Simulation summary

Formula; Space group; Theory; Result
ScLaAs₂O₈; I4̄m2; MACE-MPA-0 (machine-learned potential); "cell volume 332.2 Å³; number of formula units Z 2"
ZrC₂; P6/mmm; PBE; "cell volume (Z = 1) 29.61 Å³; volume per atom 9.870 Å³"
Mo₂Si; P3̄1m; TM; "cell volume 156.3 Å³; number of atoms in the cell 9"
AlGa₂InP₄; R3m; PET-MAD-S 1.6 (machine-learned potential); "cell volume (hexagonal axes) 519.5 Å³; number of formula units Z 3; volume per atom 21.65 Å³"
Nb₂Ta₂Co₄Si₇; I4/mmm; PBE; "cell volume 786.6 Å³; number of formula units Z 4"
Hf8TeSeS2; Imm2; PET-OMat-S (machine-learned potential); "cell volume 501.7 Å³; number of formula units Z 2"
NiRu₂Sc₃; P4/mmm; LDA; "cell volume (Z = 1) 91.35 Å³; volume per atom 15.22 Å³"
AlGa₂Pd₆; P4₂/mnm; r2SCAN; cell volume (18 atoms) 260.1 Å³
InSb₂Se₄; R3̄m; r2SCAN+rVV10; cell volume (hexagonal axes, Z = 3) 552.9 Å³
Ag4Bi; C2/m; HSE06; "cell volume 201.6 Å³; number of atoms in the cell 10"
Mg₂BaSb₂; I4/mmm; r2SCAN; "cell volume 309.8 Å³; number of formula units Z 2"
Cd3BeTe4; P-43m; r2SCAN; "cell volume 253.5 Å³; number of formula units Z 1"
RhAgTe4; P2/m; PBEsol; "cell volume 151.2 Å³; number of formula units Z 1"
AlFe₃Y₂; R3̄m; r2SCAN; "cell volume (hexagonal axes) 315.2 Å³; number of formula units Z 3; volume per atom 17.51 Å³"
AcHO₂; P2₁/m; HSE06; cell volume (Z = 2) 119.4 Å³
rock-salt RbF; Fm-3m; r2SCAN; "cell volume 179.0 Å³; number of atoms in the cell 8"
WTaB₂; C2; PBEsol; "cell volume (8 atoms) 85.20 Å³; volume per atom 10.65 Å³"
ordered Ge₀.₅Si₀.₅O₂; P2₁; MACE-MPA-0+D3(BJ) (machine-learned potential); "cell volume 174.1 Å³; number of atoms in the cell 12"
IrPt; Pmmn; vdW-DF-cx; "cell volume 58.64 Å³; number of atoms in the cell 4"
TlCaBr3; Cmcm; r2SCAN+rVV10; "cell volume 634.6 Å³; number of formula units Z 4; volume per atom 31.73 Å³"
Li₃NaFr₄Te₄; I4̄2m; r2SCAN; "cell volume 913.9 Å³; number of formula units Z 2"
TiSeS₄; P2/m; r2SCAN+D3(BJ); cell volume (6 atoms) 121.3 Å³
PbN3Cl; P21/m; HSE06; "cell volume (Z = 2) 175.0 Å³; volume per atom 17.50 Å³"
ZnPd₂MgBa; I4̄m2; PBEsol; "cell volume 213.2 Å³; number of atoms in the cell 10; volume per atom 21.32 Å³"
ordered Fr₃SI₀.₅Br₀.₅; P6̄m2; HSE06; "cell volume 566.5 Å³; number of atoms in the cell 10"
GdSI; Pmmn; rVV10; "cell volume 209.3 Å³; number of formula units Z 2"
ZnSrC; C2/m; r2SCAN; cell volume (12 atoms) 266.6 Å³
OsV₆Ge; Pm3̄; MACE-MPA-0 (machine-learned potential); "cell volume 106.9 Å³; number of atoms in the cell 8"
C₁₀H₂₈Cl₄N₄O₄; P1̄; r2SCAN+rVV10; cell volume (50 atoms) 463.0 Å³
Ni₂PdCo; P2/m; PBEsol; cell volume (4 atoms) 46.36 Å³
tetragonal LiBO₂; -; r2SCAN; "cell volume 114.1 Å³; number of atoms in the cell 16"
HgBeGe₂N₄; C222; mBEEF; cell volume (Z = 2) 259.9 Å³